Computed values

At the WC level, a Zr substitutional on Ti (ZrTi) (next to 2 Au, 4 Cu and 8 Ti) in tetragonal CuAuTi$_{2}$ (#99) (doped with 6.25% zirconium) shows a density of states within about 0.4 eV of the Fermi level of 0.592 states/eV per atom.

According to r²SCAN, BeB2S4 (I-4) has a shear modulus of 77.8 GPa and a Young's modulus of 184 GPa.